Computed values

Mg3V2O8 (R-3m), interstitial H; r2SCAN with HSE06 band edges; (0/+) thermodynamic transition level above the valence band edge 3.14 eV; (0/+) thermodynamic transition level below the conduction band edge 1.84 eV
CaSi(BO3)2 (R-3), point defect N(O); DD-RSH-CAM; (0/+) thermodynamic transition level above the valence band edge 2.81 eV; (0/+) thermodynamic transition level below the conduction band edge 7.45 eV; (−/0) thermodynamic transition level above the valence band edge 5.20 eV; (−/0) thermodynamic transition level below the conduction band edge 5.07 eV